{"formula": "SrCaAuSb", "sg": "F-43m", "case": "-0.75% uniaxial strain along [100]", "xc": "HSE", "volume per atom [Å³/atom]": 28.6}